Computed values

crystal & method & band gap change due to the Stark effect [meV] & voltage on the gate [V] & CET [nm] \\
\hline
Br|Si3|H at −2% strain with 25×10¹² electrons per cm² & Quantum ESPRESSO (PBE, charged gate) & 30 & 1.92 & 1.37 \\